Calculated properties

r2SCAN gives Gd$_5$O$_{12}$Pd$_2$ (C2/m, no. 12) a unit-cell volume of 516.4 Å³ and a number of atoms in the cell of 38. PBE predicts that AgAu$_3$S$_2$ (C2/m, no. 12) has a volume of the unit cell (24 atoms) of 553.5 Å³. PBEsol predicts that Ti2Ni3Si4 (P-3m1) has a volume of the conventional unit cell of 125.1 Å³ and a number of formula units Z of 1. r2SCAN gives YTa7O19 (P-6c2) a unit cell volume (54 atoms) of 664.7 Å³. PBE gives AlO$_6$ScY$_2$ (P-6m2, no. 187) a unit cell volume of 129.0 Å³, a number of atoms in the cell of 10 and a volume per atom of 12.90 Å³. r2SCAN+rVV10 predicts that BrCl$_4$GaPb (C2/m, no. 12) has a cell volume (28 atoms) of 931.6 Å³. r2SCAN gives Mn$_5$Sb (Cmmm, no. 65) a cell volume V (Z = 2) of 188.8 Å³. PET-MAD-S 1.6 (machine-learned potential) predicts that CoMnTi$_6$ (Pmmm, no. 47) has a cell volume V (Z = 1) of 120.8 Å³ and a volume per atom of 15.10 Å³.